DFT results

Task: estimate the DFT-HSE06 result for interstitial S in Dy2OS2 (space group P21/c) (remark: 4f levels left out).
Answer: (0/2+) CTL above the VBM 0.50 eV, (0/2+) CTL below the CBM 3.05 eV, (2-/0) CTL above the VBM 2.54 eV and (2-/0) CTL below the CBM 1.00 eV

Task: estimate the r²SCAN with spin–orbit coupling result for hole transport in HfTiS6 (space group Pm, #6) (remark: The undoped crystal's own electrons and holes change the coefficient by 10 μV/K or more up to 10¹⁹ per cm³ at 900 K, and the second set's often at heavier doping and lower temperature too. Those values hang on the gap, and on giving electrons and holes the same relaxation time. r2SCAN usually makes a gap too narrow. HSE06 gives these bands a gap of 1.46 eV).
Answer: 600 K Seebeck coefficient when doped to 1e+18 carriers per cubic centimeter 665 μV K⁻¹, 600 K Seebeck coefficient when doped to 1e+19 carriers per cubic centimeter 472 μV K⁻¹, 600 K Seebeck coefficient when doped to 1e+20 carriers per cubic centimeter 279 μV K⁻¹ and 600 K Seebeck coefficient when doped to 1e+21 carriers per cubic centimeter 117 μV K⁻¹

Q: What does r²SCAN+rVV10 give for NaSrInBr4 (space group Imma, #74)?
A: The b-axis hole effective mass is 0.51 m0, the hole effective mass along a is 2.1 m0 and the hole effective mass along c is 35 m0.

Q: What does r²SCAN with the coupling to phonons give for Zr6ZnPb2 (space group P-62m, #189)?
A: The electronic specific heat coefficient γ calculated with r2SCAN is 28.48 mJ/(mol K²).